First-principles data

Y2Ni2Sn [#71] was studied in DFT-r2SCAN, where its median phonon energy weighted by contribution to the resistivity at 77 K equals 12 meV.
Within PBEsol + spin-orbit coupling, TaNb2Sn [#131] is found to have a median phonon energy weighted by contribution to the resistivity at 77 K of 11 meV.
Within DFT-r2SCAN, B2 RhZn is found to have a median phonon energy weighted by contribution to the resistivity at 77 K of 12 meV.
ZrIrSi [#62] was studied in DFT-r2SCAN, where its median phonon energy weighted by contribution to the resistivity at 77 K equals 13 meV.